r2SCAN run on MnAu2Zn2 intermetallic [C2/m] finished: largest spin moment within a sphere = 4.12 μB